First-principles data

[r²SCAN] Be2SnGeAs4 (I-4) (remark: signs depend on the cell's orientation): piezoelectric modulus d14 = -1.7 pC/N, piezoelectric modulus d15 = -0.1 pC/N, piezoelectric modulus d31 = -0.1 pC/N, piezoelectric modulus d36 = -1.8 pC/N